First-principles data

Q: What does GGA-PBEsol give for EuZn2As2 (space group P-3m1)?
A: The plasma frequency of the majority-spin carriers is 1.6 eV, the majority-spin DOS at E_F is 0.16 per eV per atom, the e–ph coupling parameter λ_maj of majority-spin electrons is 0.11, the transport EPC parameter in the majority spin channel is 0.14, the Drude plasma energy ħω_p in the minority-spin channel is 0.70 eV and the minority-spin DOS at E_F is 0.012 per eV per atom.

Task: estimate the r²SCAN result for ScCoNiAl (space group F-43m).
Answer: d ln μ/d ln V of the magnetic moment μ 1.48 and bulk modulus B 132 GPa